First-principles data

monoclinic Sc2Cr4Al3C3 [No. 15] | r2SCAN | resistivity–mean free path product along the worst axis 60.8 ×10⁻¹⁶ Ω m²
HfCuAl [Imma] | r2SCAN | resistivity–mean free path product along the worst axis 15.8 ×10⁻¹⁶ Ω m² | current spin polarisation P -4 %